Calculated properties

r2SCAN+rVV10 run on Tl2USe2S2 [Immm] finished: E_above_hull = 129 meV per atom, energy of cohesion = 4.03 eV per atom, crystal density = 7.45 g/cm³, energy of formation including the spin-orbit interaction = -0.838 eV per atom
r2SCAN+rVV10 run on monoclinic C7H16N2O4 [P21] finished: E_above_hull = 88 meV per atom, energy of cohesion = 4.35 eV per atom, crystal density = 1.36 g/cm³
r2SCAN+rVV10 run on Cs3HgCd2Br9 [P-3m1] finished: E_above_hull = 21 meV per atom, energy of cohesion = 2.64 eV per atom, crystal density = 5.10 g/cm³, energy of formation including the spin-orbit interaction = -1.369 eV per atom
r2SCAN+rVV10 run on monoclinic potassium sodium thorium telluride (K3NaTh2Te6) [C2/m] finished: E_above_hull = 30 meV per atom, energy of cohesion = 4.05 eV per atom, crystal density = 5.08 g/cm³, energy of formation including the spin-orbit interaction = -1.408 eV per atom
r2SCAN+rVV10 run on monoclinic rubidium lanthanum promethium sulfide (Rb3LaPm2S6) [C2/m] (remark: 4f levels left out) finished: E_above_hull = 1 meV per atom, crystal density = 4.16 g/cm³
r2SCAN+rVV10 run on monoclinic silver palladium bromide (AgPd2Br6) [C2/c] finished: E_above_hull = 47 meV per atom, energy of cohesion = 2.67 eV per atom, crystal density = 5.63 g/cm³
r2SCAN+rVV10 run on orthorhombic intermetallic Sr2ZnBi2 [Cmc21] finished: E_above_hull = 20 meV per atom, energy of cohesion = 2.97 eV per atom, crystal density = 6.57 g/cm³, energy of formation including the spin-orbit interaction = -0.823 eV per atom
r2SCAN+rVV10 run on orthorhombic ZrGeTeSe3 [Cmc21] finished: E_above_hull = 21 meV per atom, energy of cohesion = 4.29 eV per atom, crystal density = 5.73 g/cm³, energy of formation including the spin-orbit interaction = -0.849 eV per atom
r2SCAN+rVV10 run on triclinic C13H14N4O3S [P-1] finished: E_above_hull = 196 meV per atom, energy of cohesion = 4.90 eV per atom, crystal density = 1.52 g/cm³
r2SCAN+U run on NiRhTaO6 [P42nm] finished: E_above_hull = 77 meV per atom, crystal density = 7.50 g/cm³, energy of formation including the spin-orbit interaction = -1.810 eV per atom
r2SCAN run on triclinic barium pyroarsenate (Ba2As2O7) [P-1] finished: E_above_hull = 0.0 meV per atom, energy of cohesion = 4.98 eV per atom, crystal density = 4.87 g/cm³
r2SCAN+U run on orthorhombic LaCrGeO5 [Pbam] finished: E_above_hull = 0.0 meV per atom, crystal density = 5.96 g/cm³
r2SCAN run on CaNd2S2F4 [I4/mmm] (remark: 4f levels left out) finished: E_above_hull = 0.0 meV per atom, crystal density = 5.25 g/cm³
r2SCAN+rVV10 run on BaLaAgSe3 [Cmcm] finished: E_above_hull = 0.0 meV per atom, energy of cohesion = 4.82 eV per atom, crystal density = 6.01 g/cm³
r2SCAN run on Cd(OH)F [P212121] finished: E_above_hull = 0.0 meV per atom, energy of cohesion = 3.48 eV per atom, crystal density = 5.38 g/cm³
r2SCAN+rVV10 run on orthorhombic rubidium potassium silver oxide (Rb2KAgO2) [Pnnm] finished: E_above_hull = 35 meV per atom, energy of cohesion = 2.94 eV per atom, crystal density = 4.16 g/cm³